{"formula": "orthorhombic V-Cr-Al compound V₂Cr₂Al₅", "sg": "#71", "xc": "PBEsol+DMFT", "γel [mJ/(mol K²)]": 52.398}